CsK2IrO4 (I4/mmm) by DFT-r2SCAN => unit-cell volume (16 atoms) 316.5 Å³
SnGe2Si (R3, rhombohedral) by DFT-HSE06 => unit-cell volume (hexagonal axes) 862.6 Å³, number of formula units Z 9
3R-MoSSe (R3m, rhombohedral) by GFN1-xTB (tight binding) (remark: doubtful: it relaxed to a cell whose proportions differ from the given one's by over 8%) => unit-cell volume (hexagonal axes, 9 atoms) 169.2 Å³
mercury tantalum fluoride Hg2TaF6 (P-31m, trigonal) by r2SCAN+rVV10 => unit-cell volume (Z = 1) 145.3 Å³, volume per atom 16.14 Å³
rubidium indium scandium sulfide Rb2InScS4 (P-3m1, trigonal) by DFT-r2SCAN => unit-cell volume 198.7 Å³, number of atoms in the cell 8
vacancy-ordered double perovskite Rb2TeBr6 (Fm-3m) by optB86b-vdW => unit-cell volume (Z = 4) 1234 Å³
molybdenum(VI) dichloride dioxide (MoO2Cl2) (Fmm2, orthorhombic) by r2SCAN+rVV10 => unit-cell volume 417.2 Å³, number of formula units Z 4, volume per atom 20.86 Å³
aluminum gallium boride AlGa2B6 (R-3m, rhombohedral) by DFT-HSE06 => unit-cell volume (hexagonal axes) 244.1 Å³, number of formula units Z 3
intermetallic Cu2Al (Cmmm, orthorhombic) by PET-OMAD-S (machine-learned potential) => unit-cell volume 147.6 Å³, number of atoms in the cell 12
sodium lithium niobium oxide Na2LiNbO4 (P-6m2, hexagonal) by DFT-PBE => unit-cell volume (8 atoms) 103.8 Å³, volume per atom 12.98 Å³
PtZr2S2Se4 (P3m1, trigonal) by rev-vdW-DF2 => unit-cell volume 204.9 Å³, number of atoms in the cell 9, volume per atom 22.77 Å³
BaFCl (P4/nmm) by DFT-r2SCAN => unit-cell volume 140.5 Å³, number of atoms in the cell 6
strontium palladium phosphide Sr3Pd2P3 (Cmcm, orthorhombic) by DFT-r2SCAN => unit-cell volume 727.7 Å³, number of formula units Z 4
24R-silicon carbide by SevenNet-l3i5 (machine-learned potential) => unit-cell volume (hexagonal axes) 503.9 Å³, number of formula units Z 24
magnesium cobalt phosphide MgCo6P4 (P-6m2, hexagonal) by DFT-r2SCAN => unit-cell volume 122.8 Å³, number of atoms in the cell 11
cobalt ruthenium silicide Co2RuSi2 (Fmmm, orthorhombic) by MACE-MPA-0 (machine-learned potential) => unit-cell volume 245.0 Å³, number of formula units Z 4